r²SCAN predicts that the (2 1 1) surface plane of Ni4Zn3Ge (Im-3m, no. 229) (spin polarization neglected) has an E_vac − E_F of 4.6 eV.
HSE gives the (10-10) surface plane of CaTaN2 (R-3m, no. 166) (slab thickness = 4.5 Å) an E_vac − E_F of 3.0 eV.
r²SCAN gives the (0001) surface plane of Ta3C2S2 (P-3m1, no. 164) an E_vac − E_F of 6.0 eV.
r²SCAN predicts that the (1 1 0) surface plane of Sc3GaO (Pm-3m, no. 221) has an E_vac − E_F of 2.8 eV.